With vdW-DF2, we obtain for SrLaSi4 (I-4m2) a unit-cell volume (12 atoms) of 293.7 Å³.

Calculations on NiAs-type PtSn with PET-OMAD-S (machine-learned potential) yield a unit-cell volume of 79.98 Å³, a number of formula units Z of 2 and a volume per atom of 20.00 Å³.

Calculations on GeBi<sub>2</sub>Te<sub>4</sub> (I-4m2) with GGA-PBEsol yield a unit-cell volume (14 atoms) of 453.5 Å³.

With GGA-PBEsol, we obtain for NbP (I4<sub>1</sub>md) a unit-cell volume of 124.3 Å³ and a number of atoms in the cell of 8.